Calculations on OsGa15Si8Te8 [C2] with r2SCAN+rVV10 (remark: the magnetic order is undecided) yield a net moment per formula unit of 1.00 μB.
Calculations on Mg5HgS6 [C2/c] with r2SCAN yield a net moment per formula unit of 0.00 μB.
With r2SCAN+rVV10, we obtain for Al2SbAs [P63mc] a net moment per formula unit of 0.00 μB.
Calculations on FeAs2CrP6 [C2/c] with PBE (remark: another spin order may be lower) yield a net moment per formula unit of 2.06 μB.
With r2SCAN+rVV10, we obtain for Na2Bi2HfTi2O10 [P21/c] a net moment per formula unit of 0.00 μB.
Calculations on BaYCo2O5 [Pmma] with r2SCAN yield a net moment per formula unit of 0.00 μB.
With LDA, we obtain for Zn6Sc5N9 [R-3m] a net moment per formula unit of 0.00 μB.
Calculations on Mg2Ir3Ge [Cmmm] with r2SCAN yield a net moment per formula unit of 0.00 μB.
With r2SCAN+rVV10, we obtain for KNb(AsO4)2 [C2/c] a net moment per formula unit of 0.00 μB.
With r2SCAN, we obtain for NaAlS2 [R-3m] a net moment per formula unit of 0.00 μB.
With r2SCAN, we obtain for Y12Co6Te [Im-3] a net moment per formula unit of 1.96 μB.
Calculations on Fe2ZnGe [P4/mmm] with LDA (remark: another spin order may be lower) yield a net moment per formula unit of 1.51 μB.